Computed values

[r²SCAN] B2BaO6Si (#148): rms displacement at 298 K (Ba, c) = 0.083 Å, rms displacement at 298 K (Ba, perpendicular to c) = 0.086 Å, rms displacement at 298 K (Si, c) = 0.080 Å, rms displacement at 298 K (Si, perpendicular to c) = 0.056 Å, rms displacement at 298 K (B, c) = 0.079 Å, rms displacement at 298 K (B, perpendicular to c) = 0.063 Å